DFT-PBEsol run on LiCuFeF6 [P42nm] finished: unit cell volume = 196.7 Å³, number of formula units Z = 2
hybrid DFT (HSE06) run on KBr2 [C2/m] finished: cell volume V (Z = 4) = 509.3 Å³